crystal  space group  expt.  method  remark  result
BaCoPtO4  R3  -  r2SCAN+U  -  crystallographic density Dx 7.48 g/cm3; energy relative to competing phases 92 meV atom⁻¹
amorphous Ge30Ga15Se55  -  -  r2SCAN+rVV10  a learned potential made the glass  mass density ρm 4.67 g/cm3
CaSb2O6  C2/m  -  PBEsol  -  crystallographic density Dx 4.985 g/cm3; average nearest-neighbor distance ⟨dNN⟩ 1.990 Å; cell parameter a 10.09 Å; cell length b 3.935 Å; lattice parameter c 7.309 Å; interaxial angle β in the conventional cell 119.4 degrees
SiScON glass (33.9 at.% Si, 3.4 at.% Sc, 42.7 at.% O and 20.1 at.% N)  -  -  a learned potential  -  dens. 2.646 g/cm3; number of atoms per unit volume 77.121 atoms/nm³; average coordination number of the cations 4.113
BeHgMg2S4  R3m  -  r2SCAN  -  crystallographic density Dx 3.766 g/cm3; average nearest-neighbor distance ⟨dNN⟩ 2.331 Å; cell parameter a 3.885 Å; lattice parameter c 39.11 Å; ⟨d⟩ from the Mg site to its 4 NNs 2.422 Å
Sb–Se–S glass (34 at.% Sb, 37 at.% Se and 29 at.% S)  -  -  r2SCAN+rVV10  a learned potential made the glass  mass density ρm 4.62 g/cm3
ScCo12B6  R-3m  -  r2SCAN  -  crystallographic density Dx 7.45 g/cm3
La4Ni6Pt2SiGe7  I-42m  -  r2SCAN  -  crystallographic density Dx 8.730 g/cm3; average nearest-neighbor distance ⟨dNN⟩ 2.574 Å; cell parameter a 5.932 Å; lattice parameter c 19.83 Å; mean interatomic distance between germanium and its 4 nearest neighbouring atoms 2.453 Å; mean interatomic distance between silicon and its 4 nearest neighbouring atoms 2.355 Å
Cd3In  Pm-3m  -  r2SCAN  elastically unstable  crystallographic density Dx 8.25 g/cm3
Zn3InGaO6  R3m  -  r2SCAN  -  crystallographic density Dx 6.13 g/cm3; energy relative to competing phases 14 meV atom⁻¹; cohesion energy 4.22 eV/atom
ZrSi2N4  P-3m1  -  r2SCAN  -  crystallographic density Dx 4.28 g/cm3; energy relative to competing phases 256 meV atom⁻¹; cohesion energy 6.08 eV/atom
Pb2ZnSeF4  Imm2  -  r2SCAN  -  crystallographic density Dx 6.99 g/cm3; energy relative to competing phases 23 meV atom⁻¹; cohesion energy 3.75 eV/atom
Sc4Ni3Ga  R-3m  -  r2SCAN  -  crystallographic density Dx 5.40 g/cm3; energy relative to competing phases 23 meV atom⁻¹; cohesion energy 4.62 eV/atom; Fermi-level density of states 0.53 per eV per atom
CuCo3O4  P-3m1  -  r2SCAN+U  -  crystallographic density Dx 6.07 g/cm3; energy relative to competing phases 73 meV atom⁻¹; Fermi-level density of states 0.31 per eV per atom
amorphous Zr54Ni46  -  -  r2SCAN  a learned potential made the glass  mass density ρm 7.42 g/cm3
CuNi7S16  P-1  -  HSE06  -  crystallographic density Dx 4.31 g/cm3; energy relative to competing phases 16 meV atom⁻¹
VSe2I2  C2/m  -  r2SCAN  -  crystallographic density Dx 4.88 g/cm3; energy relative to competing phases 50 meV atom⁻¹; cohesion energy 2.96 eV/atom
NiAs-type MnO  P63/mmc  MnO (manganosite, Fm-3m): density = 5.36 g/cm³ (specific gravity of mineral)  r2SCAN+U  -  crystallographic density Dx 5.45 g/cm3
La2NiGa  P21/m  -  revTPSS  -  crystallographic density Dx 6.96 g/cm3; Fermi-level density of states 0.95 per eV per atom
non-crystalline Fe–B–P (66 at.% Fe, 12 at.% B and 22 at.% P)  -  -  r2SCAN  a learned potential made the glass  mass density ρm 6.78 g/cm3
Nb3Se2  I4/mmm  -  vdW-DF3-opt2  -  crystallographic density Dx 7.49 g/cm3; energy relative to competing phases 26 meV atom⁻¹; Fermi-level density of states 0.40 per eV per atom
Ge–As–Se glass (25 at.% Ge, 10 at.% As and 65 at.% Se)  -  -  r2SCAN+rVV10  a learned potential made the glass  dens. 4.170 g/cm3; Young modulus 13.952 GPa; mean number of nearest neighbours 2.593; mean bond length 2.391 Å; formation energy -0.164 eV/atom
BaOsF6  R-3  -  r2SCAN  -  crystallographic density Dx 6.39 g/cm3
NbRuMo4  Cmm2  -  r2SCAN  -  crystallographic density Dx 10.16 g/cm3; average nearest-neighbor distance ⟨dNN⟩ 2.697 Å; cell parameter a 3.185 Å; cell length b 4.438 Å; lattice parameter c 13.36 Å; ⟨d⟩ from the Ru site to its 8 NNs 2.700 Å
NiIr2O5  Cm  -  r2SCAN+U  -  crystallographic density Dx 10.30 g/cm3; energy relative to competing phases 111 meV atom⁻¹; Fermi-level density of states 0.37 per eV per atom
Ba4SnAs4  P42/nmc  -  r2SCAN+rVV10  -  crystallographic density Dx 5.10 g/cm3; energy relative to competing phases 24 meV atom⁻¹; cohesion energy 3.92 eV/atom
MgTe  P-3m1  MgTe (wurtzite, P63mc): density = 3.86 g/cm³ (calculated (X-ray) density)  rev-vdW-DF2  -  crystallographic density Dx 3.806 g/cm3; average nearest-neighbor distance ⟨dNN⟩ 2.798 Å; cell parameter a 4.667 Å; ⟨d⟩ from the Mg site to its 7 NNs 3.095 Å
Al7B18  R-3m  -  r2SCAN  -  crystallographic density Dx 2.88 g/cm3; energy relative to competing phases 41 meV atom⁻¹; cohesion energy 5.48 eV/atom; Fermi-level density of states 0.16 per eV per atom
amorphous Si76Sr15Ti9 oxynitride with 7% N  -  -  a learned potential  -  dens. 2.699 g/cm3; number of atoms per unit volume 67.478 atoms/nm³; average coordination number of the cations 4.471
La2Co3CuGe4  P-4m2  -  r2SCAN  -  crystallographic density Dx 7.76 g/cm3
Ge–As–Se glass (8 at.% Ge, 26 at.% As and 66 at.% Se)  -  -  r2SCAN+rVV10  a learned potential made the glass  dens. 4.326 g/cm3; Young modulus 14.020 GPa; mean number of nearest neighbours 2.423; mean bond length 2.408 Å; formation energy -0.069 eV/atom
titanium hafnium oxide glass (Ti0.54Hf0.46O2)  -  -  r2SCAN+rVV10  a learned potential made the glass  dens. 6.658 g/cm3; Young modulus 138.894 GPa; average coordination number of the cations 6.150; mean bond length 2.030 Å; formation energy -3.495 eV/atom